Calculated properties

Ga2 In1 (Imma)
functional: DFT-r2SCAN
remark: elastically unstable
elastic stiffness constant C44: -20.1 GPa
elastic stiffness constant C55: 13.0 GPa
elastic stiffness constant C66: 1.5 GPa

SrPd3Pt2 (P6/mmm)
functional: DFT-r2SCAN
elastic stiffness constant C11: 182 GPa
elastic stiffness constant C12: 95.5 GPa
elastic stiffness constant C13: 108 GPa
elastic stiffness constant C33: 288 GPa
elastic stiffness constant C44: 63.2 GPa

Na1 Si1 (C2/c)
functional: DFT-r2SCAN
elastic stiffness constant C44: 15.9 GPa
elastic stiffness constant C55: 17.7 GPa
elastic stiffness constant C66: 9.4 GPa
elastic stiffness constant C15: 9.5 GPa
elastic stiffness constant C25: 7.1 GPa
elastic stiffness constant C35: -1.1 GPa

Mg2Zn2Ga3 (C2/m)
functional: DFT-r2SCAN
elastic stiffness constant C11: 83.5 GPa
elastic stiffness constant C12: 44.3 GPa
elastic stiffness constant C13: 45.7 GPa
elastic stiffness constant C22: 93.8 GPa
elastic stiffness constant C23: 48.2 GPa
elastic stiffness constant C33: 103 GPa

Fe1 Ni1 O12 V4 (C2)
functional: r2SCAN+U and HSE06
elastic stiffness constant C44: 23.3 GPa
elastic stiffness constant C55: 34.0 GPa
elastic stiffness constant C66: 22.9 GPa
elastic stiffness constant C15: -1.3 GPa
elastic stiffness constant C25: -7.4 GPa
elastic stiffness constant C35: -0.7 GPa

Nb9 Te8 (P1)
functional: DFT-r2SCAN
elastic stiffness constant C44: 43.5 GPa
elastic stiffness constant C55: 33.8 GPa
elastic stiffness constant C66: 21.0 GPa

Ni2 Pd13 (P-1)
functional: DFT-r2SCAN
elastic stiffness constant C11: 271 GPa
elastic stiffness constant C12: 128 GPa
elastic stiffness constant C13: 144 GPa
elastic stiffness constant C22: 288 GPa
elastic stiffness constant C23: 129 GPa
elastic stiffness constant C33: 266 GPa

Ga4 Mg1 O7 (C2/c)
functional: DFT-r2SCAN
elastic stiffness constant C11: 179 GPa
elastic stiffness constant C12: 82.3 GPa
elastic stiffness constant C13: 80.7 GPa
elastic stiffness constant C22: 207 GPa
elastic stiffness constant C23: 110 GPa
elastic stiffness constant C33: 222 GPa

Cr1 Ga2 In1 S6 (C2/c)
functional: DFT-r2SCAN
elastic stiffness constant C46: 10.4 GPa

Bi1 Mn2 O6 Sn1 (P1)
functional: r2SCAN+U
elastic stiffness constant C11: 241 GPa
elastic stiffness constant C12: 133 GPa
elastic stiffness constant C13: 90.8 GPa
elastic stiffness constant C22: 240 GPa
elastic stiffness constant C23: 89.4 GPa
elastic stiffness constant C33: 153 GPa

delta′-SrSiO3
functional: DFT-r2SCAN
elastic stiffness constant C46: -8.1 GPa

Bi1 Sr5 Zn2 (I4/mcm)
functional: DFT-r2SCAN
elastic stiffness constant C11: 39.7 GPa
elastic stiffness constant C12: 10.7 GPa
elastic stiffness constant C13: 24.2 GPa
elastic stiffness constant C33: 25.2 GPa
elastic stiffness constant C44: 20.4 GPa
elastic stiffness constant C66: 12.0 GPa

As1 In1 Pd5 (P4/mmm)
functional: DFT-r2SCAN
elastic stiffness constant C11: 218 GPa
elastic stiffness constant C12: 144 GPa
elastic stiffness constant C13: 122 GPa
elastic stiffness constant C33: 233 GPa
elastic stiffness constant C44: 66.1 GPa
elastic stiffness constant C66: 80.4 GPa

Ba2 Ge1 Sn2 (C2/m)
functional: DFT-r2SCAN
elastic stiffness constant C11: 53.8 GPa
elastic stiffness constant C12: 16.3 GPa
elastic stiffness constant C13: 15.8 GPa
elastic stiffness constant C23: 20.0 GPa
elastic stiffness constant C33: 62.4 GPa

Cr4 V5 Zn1 (P4/mmm)
functional: DFT-r2SCAN
elastic stiffness constant C11: 223 GPa
elastic stiffness constant C12: 66.0 GPa
elastic stiffness constant C13: 82.6 GPa
elastic stiffness constant C33: 217 GPa
elastic stiffness constant C44: 40.8 GPa
elastic stiffness constant C66: 53.0 GPa

Ca2 Pd1 Zn2 (Immm)
functional: DFT-r2SCAN
elastic stiffness constant C44: 17.2 GPa
elastic stiffness constant C55: 15.6 GPa
elastic stiffness constant C66: 41.0 GPa

Ir2 Mg1 Rh1 Sn2 Y3 (Amm2)
functional: DFT-r2SCAN
elastic stiffness constant C44: 36.6 GPa
elastic stiffness constant C55: 48.1 GPa
elastic stiffness constant C66: 59.8 GPa

Ga4 Pt1 Ru3 (Pmmm)
functional: DFT-r2SCAN
elastic stiffness constant C11: 327 GPa
elastic stiffness constant C12: 167 GPa
elastic stiffness constant C13: 152 GPa
elastic stiffness constant C22: 349 GPa
elastic stiffness constant C23: 162 GPa
elastic stiffness constant C33: 338 GPa

Co4 Ti5 V1 (P4/mmm)
functional: DFT-r2SCAN
elastic stiffness constant C11: 248 GPa
elastic stiffness constant C12: 87.2 GPa
elastic stiffness constant C13: 97.3 GPa
elastic stiffness constant C33: 257 GPa
elastic stiffness constant C44: 70.9 GPa
elastic stiffness constant C66: 68.0 GPa

C5H8AgBrN2 (C2/c)
functional: r2SCAN+rVV10
elastic stiffness constant C11: 19.1 GPa
elastic stiffness constant C12: 12.1 GPa
elastic stiffness constant C13: 8.5 GPa
elastic stiffness constant C22: 15.9 GPa
elastic stiffness constant C23: 11.2 GPa
elastic stiffness constant C33: 19.1 GPa

ordered Zr0.5Ti0.5Pd (P21/m)
functional: DFT-r2SCAN
elastic stiffness constant C11: 219 GPa
elastic stiffness constant C12: 125 GPa
elastic stiffness constant C13: 121 GPa
elastic stiffness constant C22: 244 GPa
elastic stiffness constant C23: 109 GPa
elastic stiffness constant C33: 169 GPa

O4 V1 Zr1 (P21/c)
functional: r2SCAN+U
elastic stiffness constant C46: -45.9 GPa

Mn1 Pd5 Sb1 (P4/mmm)
functional: DFT-r2SCAN
elastic stiffness constant C11: 197 GPa
elastic stiffness constant C12: 113 GPa
elastic stiffness constant C13: 130 GPa
elastic stiffness constant C33: 195 GPa
elastic stiffness constant C44: 77.1 GPa
elastic stiffness constant C66: 65.7 GPa

Ga4 Hf1 Mn2 (I4/mmm)
functional: DFT-r2SCAN
elastic stiffness constant C11: 199 GPa
elastic stiffness constant C12: 95.3 GPa
elastic stiffness constant C13: 28.0 GPa
elastic stiffness constant C33: 200 GPa
elastic stiffness constant C44: 49.8 GPa
elastic stiffness constant C66: 94.0 GPa

Ag2HgSnSe4 (Pmn21)
functional: r2SCAN+rVV10
elastic stiffness constant C11: 61.9 GPa
elastic stiffness constant C12: 36.1 GPa
elastic stiffness constant C13: 35.5 GPa
elastic stiffness constant C22: 54.3 GPa
elastic stiffness constant C23: 36.2 GPa
elastic stiffness constant C33: 80.1 GPa

C8H6ClN3O2S4 (P-1)
functional: r2SCAN+rVV10
elastic stiffness constant C45: -2.6 GPa
elastic stiffness constant C46: 0.8 GPa
elastic stiffness constant C56: -2.6 GPa

Ca1 Hf1 Rh1 (P4/nmm)
functional: DFT-r2SCAN
elastic stiffness constant C11: 101 GPa
elastic stiffness constant C12: 70.7 GPa
elastic stiffness constant C13: 49.1 GPa
elastic stiffness constant C33: 63.1 GPa
elastic stiffness constant C44: 15.3 GPa
elastic stiffness constant C66: 38.2 GPa

C22H20Ag2F6N4O6S2 (P-1)
functional: r2SCAN+rVV10
elastic stiffness constant C45: -3.0 GPa
elastic stiffness constant C46: 1.8 GPa
elastic stiffness constant C56: -1.2 GPa

beta-Li3BN2
functional: DFT-r2SCAN
elastic stiffness constant C46: 12.2 GPa

Mo1 Se4 Te4 W3 (P3m1)
functional: r2SCAN+rVV10
elastic stiffness constant C11: 168 GPa
elastic stiffness constant C12: 34.6 GPa
elastic stiffness constant C13: 11.3 GPa
elastic stiffness constant C33: 47.0 GPa
elastic stiffness constant C44: 17.2 GPa
elastic stiffness constant C14: 0.0 GPa

O2 Ti1 (Pbcn)
functional: DFT-r2SCAN
elastic stiffness constant C44: 112 GPa
elastic stiffness constant C55: 134 GPa
elastic stiffness constant C66: 126 GPa

C4H14N2O10Te2V2 (P-1)
functional: r2SCAN+U+rVV10
elastic stiffness constant C44: 9.5 GPa
elastic stiffness constant C55: 18.0 GPa
elastic stiffness constant C66: 13.8 GPa
elastic stiffness constant C14: -6.3 GPa
elastic stiffness constant C15: -4.6 GPa
elastic stiffness constant C16: 1.6 GPa